Compound & Symmetry & Functional & Volume of the conventional unit cell (16 atoms) [Å³] \\
\hline
HgMoTa$_{2}$ & Fm$\bar{3}$m & PET-OMAD-S (machine-learned potential) & 278.2 \\